DFT results

| formula | space group | functional | result |
|---|---|---|---|
| triclinic Hf₂ON₂ | P1, #1 | DFT-r2SCAN | energy above hull 6 meV/atom; cohesive energy 7.49 eV/atom; density 10.49 g/cm³; formation energy with spin-orbit coupling -2.460 eV/atom |
| rhombohedral Zn₂FeSbO₆ | R3, #146 | r²SCAN+U | energy above hull 21 meV/atom; density 6.31 g/cm³; formation energy with spin-orbit coupling -1.684 eV/atom |